Computed values

When N1 Na5 O4 W1 [No. 36] is calculated with DFT-r2SCAN, the 44 component of the elastic stiffness tensor in Voigt notation is 38.9 GPa, the 55 component of the elastic stiffness tensor in Voigt notation is 28.1 GPa and the 66 component of the elastic stiffness tensor in Voigt notation is 46.1 GPa.